{"compound": "TaTmCa2O6", "space_group": "Imm2, No. 44", "method": "DFT (r2SCAN)", "unit cell volume [Å³]": 282.0, "number of atoms in the cell": 20}
{"compound": "NaCl-type KBr", "method": "optB86b-vdW", "unit cell volume (Z = 4) [Å³]": 282.2}
{"compound": "GeSi2N4", "space_group": "P21/m, No. 11", "method": "GFN1-xTB (tight binding)", "unit cell volume (14 atoms) [Å³]": 165.7}
{"compound": "W10V2N13", "space_group": "Pmm2, No. 25", "method": "DFT (r2SCAN)", "unit cell volume [Å³]": 274.5, "number of atoms in the cell": 25}
{"compound": "SnTiPbBaO6", "space_group": "Pmmm, No. 47", "method": "GAM", "unit cell volume [Å³]": 137.9, "number of atoms in the cell": 10}
{"compound": "HfCu2O4", "space_group": "I41/a, No. 88", "method": "DFT (r2SCAN)", "unit cell volume (28 atoms) [Å³]": 281.4}
{"compound": "beta1-NiZn", "space_group": "P4/mmm", "method": "PET-OMat-S (machine-learned potential)", "unit cell volume (Z = 1) [Å³]": 24.03, "volume per atom [Å³]": 12.01}
{"compound": "Zn18Ta5", "space_group": "P-3m1, No. 164", "method": "DFT (r2SCAN)", "unit cell volume (Z = 1) [Å³]": 348.7, "volume per atom [Å³]": 15.16}
{"compound": "IrTiO4", "space_group": "Cmmm, No. 65", "method": "SevenNet-l3i5 (machine-learned potential)", "unit cell volume (12 atoms) [Å³]": 130.6}
{"compound": "ordered KSn2Se0.5S3.5", "space_group": "P1, No. 1", "method": "hybrid DFT (HSE06)", "unit cell volume [Å³]": 432.0, "number of atoms in the cell": 14, "volume per atom [Å³]": 30.86}
{"compound": "Ti2TaSiC4", "space_group": "P3m1, No. 156", "method": "r2SCAN+rVV10", "unit cell volume (Z = 1) [Å³]": 101.1}
{"compound": "Zr6ZnIn5", "space_group": "Cmmm", "method": "DFT (r2SCAN)", "unit cell volume [Å³]": 512.6, "number of atoms in the cell": 24}